| crystal | space group | theory | result |
|---|---|---|---|
| silicon | Cmcm | r²SCAN+rVV10 | unit cell volume 63.37 Å³; number of atoms in the cell 4; volume per atom 15.84 Å³ |
| Co4TiW | F-43m | PBE | unit cell volume (Z = 4) 289.9 Å³; volume per atom 12.08 Å³ |
| Sc4TiO4Se4 | C2/m | MACE-MPA-0 (machine-learned potential) | unit cell volume 437.7 Å³; number of formula units Z 2 |
| Cd2MgSe3 | Cmc21 | r2SCAN | unit cell volume (Z = 4) 671.4 Å³; volume per atom 27.97 Å³ |
| Se8TaZr3 | R-3m | r2SCAN | unit cell volume (hexagonal axes, 36 atoms) 948.6 Å³; volume per atom 26.35 Å³ |
| CuFPSr | P4/nmm | MS-PBEl | unit cell volume (8 atoms) 140.2 Å³; volume per atom 17.52 Å³ |
| CuNaS | Cmcm | r²SCAN+rVV10 | unit cell volume 227.3 Å³; number of atoms in the cell 12 |
| carbon dioxide | C2/c | LDA | unit cell volume 178.5 Å³; number of formula units Z 8; volume per atom 7.437 Å³ |
| cyclohexasulfur (sulfur) | - | HSE06+D3 | unit cell volume (hexagonal axes, 18 atoms) 468.8 Å³ |
| Ga7InSe6Te2 | P3m1 | PET-OMAD-S+D3(BJ) (machine-learned potential) | unit cell volume 394.3 Å³; number of atoms in the cell 16 |
| Al4SbSe3 | I4/mmm | PBEsol | unit cell volume 327.8 Å³; number of formula units Z 2; volume per atom 20.49 Å³ |
| Ca2LaNi6Zn9 | P6/mmm | r2SCAN | unit cell volume (Z = 1) 280.1 Å³ |
| Pb2S3Sn | Immm | PBEsol | unit cell volume (Z = 2) 300.6 Å³ |
| BeCuGaSe3 | Cm | HSE06 | unit cell volume 244.1 Å³; number of formula units Z 2; volume per atom 20.34 Å³ |
| MnNbTi2 | P4/mmm | r2SCAN | unit cell volume 61.44 Å³; number of formula units Z 1; volume per atom 15.36 Å³ |
| cobalt monoboride | Cmcm | HSE06 | unit cell volume 60.00 Å³; number of atoms in the cell 8; volume per atom 7.500 Å³ |